We ran r²SCAN+U on 2H-AgFeO2 (P63/mmc) and found that its highest phonon frequency is 665 cm-1, its mean phonon frequency is 306 cm-1, its Debye temperature of the mean phonon frequency is 587 K, its widest phonon gap is 0 cm-1, its zero point energy is 56.9 meV/atom and its isochoric specific heat at 298 K is 0.413 J/(g K). When the 119Sn Mössbauer spectrum of Mg6InSn (P4/mmm) is calculated with DFT-r2SCAN, the isomer shift against CaSnO3 or SnO2 (Sn) is 2.06 mm/s, the quadrupole splitting (Sn) is -0.10 mm/s, the field gradient Vzz (Sn) is 1.25 ×10²¹ V/m² and the field gradient's asymmetry (Sn) is 0.00.